DFT results

thortveitite-type Y$_2$Si$_2$O$_7$, silicon vacancy defect; r2SCAN with HSE06 band edges (remark: further charges may be stable); spectral width of the emission at room temperature (h⁺ capture, initial q = -4): 0.57 eV